First-principles data

Q: What does r²SCAN+rVV10 give for KPuSe$_2$ [R$\bar{3}$m]?
A: The cell volume per atom is 30.0 Å^3/atom.